Compound	Space group	Method	Result
In1 O6 Ru1 Zr1	P312	r2SCAN+U	incompressibility 203 GPa
D019 ZrNi<sub>3</sub>	-	DFT (r2SCAN)	ratio of absorption cross-section to particle volume for a small sphere suspended in water at wavelengths of 400 to 700 nm 9.8 μm²/μm³; ratio of absorption cross-section to particle volume for a small sphere suspended in water at wavelengths of 700 to 1350 nm 2.4 μm²/μm³